First-principles data

RbKNaTaSe4 [I-4, tetragonal] was studied in DFT (PBEsol) (remark: doubtful: the cell and its end members may not have kept one structure), where its energy of mixing ΔE_mix (reference states: RbNa2TaSe4 and RbK2TaSe4, both in space group I-42m) equals -2.916 meV atom⁻¹.